trigonal AlB2N3 (No. 156) / rVV10 / unit cell volume (Z = 2): 108.6 Å³